Calculated properties

## N4 Si1 Sn1 Zn2 (Pmn2<sub>1</sub>), 119Sn Mössbauer parameters
DFT (r2SCAN) results
δ(Sn) relative to CaSnO<sub>3</sub> or SnO<sub>2</sub>: 0.94 mm/s
QS(Sn): -0.45 mm/s
EFG tensor eigenvalue V<sub>zz</sub> for Sn: 5.39 ×10²¹ V/m²
EFG asymmetry (Sn): 0.22

## H2 La1 Pt1 Sn1 (P6<sub>3</sub>/mmc), 119Sn Mössbauer parameters
DFT (r2SCAN) results
δ(Sn) relative to CaSnO<sub>3</sub> or SnO<sub>2</sub>: 1.77 mm/s
QS(Sn): -1.08 mm/s
EFG tensor eigenvalue V<sub>zz</sub> for Sn: 13.0 ×10²¹ V/m²
EFG asymmetry (Sn): 0.00

## MgAgSn (I4/mmm), 119Sn Mössbauer spectrum
DFT (r2SCAN) results
δ(Sn) relative to CaSnO<sub>3</sub> or SnO<sub>2</sub>: 2.51 mm/s
QS(Sn): 0.36 mm/s
EFG tensor eigenvalue V<sub>zz</sub> for Sn: -4.33 ×10²¹ V/m²
EFG asymmetry (Sn): 0.00

## F6 Mn1 Sn2 (C2/c), 119Sn Mössbauer parameters
r2SCAN+rVV10 results
δ(Sn) relative to CaSnO<sub>3</sub> or SnO<sub>2</sub>: 3.89 mm/s
QS(Sn): 1.36 mm/s
EFG tensor eigenvalue V<sub>zz</sub> for Sn: -15.6 ×10²¹ V/m²
EFG asymmetry (Sn): 0.57

## F3 I1 Sn2 (C222<sub>1</sub>), 119Sn Mössbauer parameters
DFT (r2SCAN) results
δ(Sn) relative to CaSnO<sub>3</sub> or SnO<sub>2</sub>: 3.72 mm/s
QS(Sn): 1.34 mm/s
EFG tensor eigenvalue V<sub>zz</sub> for Sn: -16.1 ×10²¹ V/m²
EFG asymmetry (Sn): 0.17

## Cu1 Pd6 Sn1 (P4/mmm), 119Sn Mössbauer parameters
DFT (r2SCAN) results
δ(Sn) relative to CaSnO<sub>3</sub> or SnO<sub>2</sub>: 1.50 mm/s
QS(Sn): 0.21 mm/s
EFG tensor eigenvalue V<sub>zz</sub> for Sn: -2.56 ×10²¹ V/m²
EFG asymmetry (Sn): 0.00

## Mo1 Sn2 Ti5 (I4/mmm), 119Sn Mössbauer parameters
DFT (r2SCAN) results
δ(Sn) relative to CaSnO<sub>3</sub> or SnO<sub>2</sub>: 1.67 mm/s
QS(Sn): 0.77 mm/s
EFG tensor eigenvalue V<sub>zz</sub> for Sn: -9.27 ×10²¹ V/m²
EFG asymmetry (Sn): 0.05

## Ba5Ga2Al3Sn (P-6m2), 119Sn Mössbauer spectrum
DFT (r2SCAN) results
δ(Sn) relative to CaSnO<sub>3</sub> or SnO<sub>2</sub>: 1.95 mm/s
QS(Sn): -0.14 mm/s
EFG tensor eigenvalue V<sub>zz</sub> for Sn: 1.72 ×10²¹ V/m²
EFG asymmetry (Sn): 0.00

## C<sub>11</sub>H<sub>11</sub>ClN<sub>2</sub>Sn (P-1), 119Sn Mössbauer parameters
r2SCAN+rVV10 results
δ(Sn) relative to CaSnO<sub>3</sub> or SnO<sub>2</sub>: 3.04 mm/s
QS(Sn): 2.48 mm/s
EFG tensor eigenvalue V<sub>zz</sub> for Sn: -29.7 ×10²¹ V/m²
EFG asymmetry (Sn): 0.19

## ErAuSn (P63mc), 119Sn Mössbauer spectrum
DFT (r2SCAN) results
δ(Sn) relative to CaSnO<sub>3</sub> or SnO<sub>2</sub>: 1.66 mm/s
QS(Sn): -0.71 mm/s
EFG tensor eigenvalue V<sub>zz</sub> for Sn: 8.54 ×10²¹ V/m²
EFG asymmetry (Sn): 0.00

## Pt2 Sn1 (I4/mmm), 119Sn Mössbauer parameters
DFT (r2SCAN) results
δ(Sn) relative to CaSnO<sub>3</sub> or SnO<sub>2</sub>: 1.41 mm/s
QS(Sn): 0.76 mm/s
EFG tensor eigenvalue V<sub>zz</sub> for Sn: -9.18 ×10²¹ V/m²
EFG asymmetry (Sn): 0.00

## NbNiSn (P63/mmc), 119Sn Mössbauer spectrum
DFT (r2SCAN) results
δ(Sn) relative to CaSnO<sub>3</sub> or SnO<sub>2</sub>: 1.45 mm/s
QS(Sn): -1.09 mm/s
EFG tensor eigenvalue V<sub>zz</sub> for Sn: 13.1 ×10²¹ V/m²
EFG asymmetry (Sn): 0.00

## La2Au2Sn (Immm), 119Sn Mössbauer spectrum
DFT (r2SCAN) results
δ(Sn) relative to CaSnO<sub>3</sub> or SnO<sub>2</sub>: 1.86 mm/s
QS(Sn): 1.23 mm/s
EFG tensor eigenvalue V<sub>zz</sub> for Sn: -14.8 ×10²¹ V/m²
EFG asymmetry (Sn): 0.00

## Br6 Ge1 Li2 Sn1 (R3), 119Sn Mössbauer parameters
r2SCAN+rVV10 results
δ(Sn) relative to CaSnO<sub>3</sub> or SnO<sub>2</sub>: 3.92 mm/s
QS(Sn): 0.66 mm/s
EFG tensor eigenvalue V<sub>zz</sub> for Sn: -7.99 ×10²¹ V/m²
EFG asymmetry (Sn): 0.00

## Se8 Sn1 V4 (F-43m), 119Sn Mössbauer parameters
DFT (r2SCAN) results
δ(Sn) relative to CaSnO<sub>3</sub> or SnO<sub>2</sub>: 1.99 mm/s

## Au6 Ca1 Sn1 (P-1), 119Sn Mössbauer parameters
DFT (r2SCAN) results
δ(Sn) relative to CaSnO<sub>3</sub> or SnO<sub>2</sub>: 2.29 mm/s
QS(Sn): -1.26 mm/s
EFG tensor eigenvalue V<sub>zz</sub> for Sn: 13.4 ×10²¹ V/m²
EFG asymmetry (Sn): 0.92